{"formula": "ScTeI", "sg": "Pmmn", "xc": "r2SCAN+D4", "remark": "the crystal is unstable", "energy change ΔE on giving off solid I [eV/atom]": 1.35}